crystal & space group & theory & result \\
\hline
Ni$_{2}$Ba$_{3}$O$_{5}$ & P4/nmm, #129 & r²SCAN+U & cell volume (Z = 2) 323.0 Å³; volume per atom 16.15 Å³ \\
VYSrBaO$_{6}$ & I$\bar{4}$, #82 & PET-OMAD-S (machine-learned potential) & volume of the conventional unit cell (Z = 2) 268.2 Å³; volume per atom 13.41 Å³ \\